First-principles data

When CeLi2KSb2 (P-3m1) is calculated with r2SCAN+rVV10, the mean electron mass is 1.40 m_e.

We ran HSE06 hybrid DFT on Sr2MgNpS5 (Cmc21) and found that its computed least direct gap is 2.58 eV.

When perovskite KVF3 (Pm-3m) is calculated with r2SCAN+U, the energy above hull is 0.0 meV/atom and the density is 3.45 g/cm³.

We ran DFT (PBEsol) on CdPd2Y3 (P4/mmm) and found that its volume is 22.1 Å³/atom.

When GaAuAg2F6 (C2/m) is calculated with optB88-vdW (remark: doubtful: it includes the strain energy of another functional's geometry), the energy of formation is -1.70 eV/atom.

When Bi2Mn3Ra2O2 (I4/mmm) is calculated with HSE06 hybrid DFT, the computed band gap is 0.94 eV.

We ran r2SCAN+rVV10 on hexagonal Be(0001) deposited on orthorhombic LaYO3(110) (remark: this method failed a lab check: work of separation) and found that its work of separation is 1.42 J/m².

We ran r2SCAN meta-GGA on Sr2Sn3O8 (C2/m) and found that its volume is 14.9 Å³/atom.

We ran r2SCAN meta-GGA on ordered ScSb0.75P0.25 (Cmmm) and found that its colour CIELAB (L*) is 69, its colour CIELAB (a*) is 3, its colour CIELAB (b*) is -6 and its colour CIELAB (C*) is 7.

We ran r2SCAN meta-GGA on MgNi3Fe5Cr3O16 (R3m) and found that its largest atomic moment is 3.71 μB, its magnetisation is 0.00 T and its lead of parallel spins over the best other order is -218 meV per magnetic atom.

We ran r2SCAN meta-GGA on ZrSc2MnS6 (R3) and found that its gap slope with pressure is -39.1 meV/GPa, its computed gap slope with log volume is 3.24 eV, its computed least direct gap slope with log volume is 3.34 eV, its log moment slope with log volume is 0.11 and its hydrostatic bulk modulus is 82.9 GPa.

When Ir5CoNi2 (I4/mmm) is calculated with SOGGA, the energy of formation is 0.10 eV/atom.

When O on N's site in CdGeN2 (I-42d) (in equilibrium with the phases into which the crystal would decompose) is calculated with r2SCAN with HSE06 band edges, the formation energy with Fermi level in mid gap is -0.62 eV.

We ran Meep, on r2SCAN with the gap of HSE06 on Sr8Bi4OF2 (I4/mmm) and found that its wire grid's extinction ratio at 248 nm is 24.5 dB and its wire grid's transmittance at 248 nm is 44 %.

When GaRhV (P-62m) is calculated with r2SCAN with spin–orbit coupling, the magnetic anisotropy constant is 0.40 MJ/m³ and the magnetic anisotropy energy is 0.10 meV per magnetic atom.

We ran r2SCAN+rVV10 on AsS2 (C2) (at T = 300 K) and found that its median speed (heat carriers along the best direction) is 1.8 km/s and its median lifetime (heat carriers along the best direction) is 6.5 ps.